DFT results

cobalt metaborate (CoB<sub>2</sub>O<sub>4</sub>) (C2/c); MS-B86bl (remark: not the ground state); unit cell volume (Z = 4) 221.8 Å³; volume per atom 7.920 Å³
H<sub>2</sub>Hg<sub>2</sub>O<sub>3</sub> (P-3m1); PBEsol+D3(BJ); unit cell volume (Z = 1) 80.06 Å³
gallium arsenide (GaAs) (P6<sub>3</sub>/mmc); DFT (PBEsol); unit cell volume 75.52 Å³; number of formula units Z 2
Pt<sub>2</sub>S<sub>2</sub>SeTe (Cm); rev-vdW-DF2; unit cell volume 241.4 Å³; number of formula units Z 2
CeMg2Si2-type BaPd<sub>2</sub>As<sub>2</sub>; DFT (PBE); unit cell volume 114.3 Å³; number of atoms in the cell 5
K<sub>2</sub>ZnSn (Cmcm); DFT (r2SCAN); unit cell volume 567.7 Å³; number of atoms in the cell 16; volume per atom 35.48 Å³
MgAl<sub>2</sub>SiO<sub>6</sub> (P2<sub>1</sub>2<sub>1</sub>2<sub>1</sub>); DFT (r2SCAN); unit cell volume 796.8 Å³; number of atoms in the cell 80
Pt<sub>12</sub>CoNi<sub>2</sub> (I4/m); EAM (force field); unit cell volume (30 atoms) 424.0 Å³
HgZn<sub>2</sub>S<sub>2</sub>Se (R3m); hybrid DFT (HSE06); unit cell volume (hexagonal axes, Z = 3) 411.8 Å³
alpha-quartz GeO2 (P3121); SG4; unit cell volume 124.1 Å³; number of formula units Z 3
Zn<sub>4</sub>Te<sub>3</sub>S (P-43m); DFT (PBE); unit cell volume 215.9 Å³; number of formula units Z 1
Mg<sub>2</sub>Hg<sub>5</sub>S<sub>7</sub> (R3m); r2SCAN+rVV10+SOC; unit cell volume (hexagonal axes) 1029 Å³; number of atoms in the cell 42; volume per atom 24.49 Å³